Simulation summary

KSr5Mn6O18 (space group P6_3/mcm, no. 193) | r2SCAN+U | unit cell volume 706.8 Å³ | number of atoms in the cell 60
MgGa2SnN4 (space group Pmn2_1, no. 31) | r2SCAN+rVV10 | unit-cell volume (Z = 2) 199.8 Å³ | volume per atom 12.49 Å³
Cs2NaTlF6 (space group Fm-3m, no. 225) | r2SCAN+rVV10 | conventional cell volume (Z = 4) 708.0 Å³
Au2AgIn2Sn (space group P-4m2, no. 115) | HSE06 | unit-cell volume 140.0 Å³ | number of atoms in the cell 6
face-centered cubic Pd | PBEsol | conventional cell volume (4 atoms) 58.34 Å³
YMnIr2Al (space group I-4m2, no. 119) | HSE06 (remark: not the ground state) | volume of the unit cell (10 atoms) 181.3 Å³
Li6PO5F (space group F-43m, no. 216) | SevenNet-l3i5 (machine-learned potential) | volume of the unit cell (Z = 4) 558.2 Å³ | volume per atom 10.74 Å³
ScTaN2 (space group P6_3/mmc, no. 194) | r²SCAN | cell volume (Z = 2) 85.76 Å³
Sn2MoO7 (space group P1, no. 1) | r2SCAN+rVV10 | cell volume V 961.6 Å³ | number of formula units Z 8
Li2Ca2PAs (space group Pmm2, no. 25) | PET-MAD-S 1.6 (machine-learned potential) | conventional cell volume 123.5 Å³ | number of formula units Z 1 | volume per atom 20.59 Å³
Cs2Ni2W3O12 (space group P2_13, no. 198) | r²SCAN | volume of the unit cell (Z = 4) 1252 Å³
K4F3Br (space group Pmmm) | PBEsol | unit-cell volume (Z = 1) 186.5 Å³